Compound	Symmetry	System	Method	Remark	Result
AgP2	P21/c	-	r²SCAN	-	mean on site force constant (Ag) 58 N/m; mean on site force constant (P) 194 N/m
La$_4$NiSb	#11	-	r²SCAN	-	energy of formation -0.58 eV/atom
RbInBr6	P1	-	r2SCAN+rVV10 shifted to the HSE06 gap	-	calculated onset above band gap 0.03 eV; onset of direct absorption at 10 per μm 3.25 eV; direct absorption at 589 nm 0.00 per μm; efficiency of an ideal solar cell 0.5 μm thick by direct absorption 2.6 %
Zn$_6$SSe$_2$Te$_3$	#25	-	GGA-PBEsol	-	transverse speed of sound in a polycrystal 2.210 km/s; elastic Debye temperature 253.2 K
GaP(001)/Al$_2$O$_3$ interface	-	-	r2SCAN with hybrid band edges	a learned potential made the glass; this method failed its lab check	hole barrier 3.39 eV; photoemission threshold 3.72 eV
a-Sb$_{25}$Te$_{21}$Se$_{54}$	-	-	r2SCAN+rVV10	a learned potential made the glass	density 5.28 g/cm³
Ge$_9$C	#82	-	OFR2	-	energy of formation 0.15 eV/atom
MgMnTi$_2$O$_6$	#146	-	r2SCAN+U	-	rms displacement at 298 K (Mg, c) 0.074 Å; rms displacement at 298 K (Mg, perpendicular to c) 0.073 Å; rms displacement at 298 K (Mn, c) 0.077 Å; rms displacement at 298 K (Mn, perpendicular to c) 0.073 Å; rms displacement at 298 K (Ti, c) 0.064 Å; rms displacement at 298 K (Ti, perpendicular to c) 0.062 Å
LaNiF$_5$	#15	-	r2SCAN+U	-	mean on site force constant (La) 234 N/m; mean on site force constant (Ni) 231 N/m; mean on site force constant (F) 97 N/m
Ag$_2$MgSnS$_4$	#111	nitrogen on the sulfur site	r2SCAN with HSE06 band edges	-	zero phonon line (hole capture at charge -1) 0.90 eV; relaxation energy (hole capture at charge -1) 0.24 eV; emission peak if radiative (hole capture at charge -1) 0.65 eV
Ca$_2$GeTe$_3$	#71	-	PBE0	-	calculated band gap 2.23 eV
interface between Re and ZnSe(001)	-	-	r²SCAN	-	interface energy 1.71 J/m²
Gd$_6$OsO$_{12}$	#148	-	r²SCAN	-	other spins edge below the valence band top 0.97 eV; other spins edge above the conduction band bottom 0.59 eV
LiTi$_{16}$Fe$_{15}$	#225	-	r²SCAN	-	calculated band gap 0.00 eV
FeNb$_4$Se$_8$	#194	-	r²SCAN	-	density 6.49 g/cm³; energy above competing phases -10 meV/atom; cohesive energy 4.85 eV/atom; states at Fermi level 0.41 per eV per atom
a-(SiO$_2$)$_{0.667}$(B$_2$O$_3$)$_{0.2}$(P$_2$O$_5$)$_{0.133}$	-	-	r2SCAN+rVV10	a learned potential made the glass; this method failed its lab check; its conductivities tend to be low	Allen-Feldman thermal conductivity at 300 K 0.787 W/(m K); thermal diffusivity at 300 K 0.459 mm²/s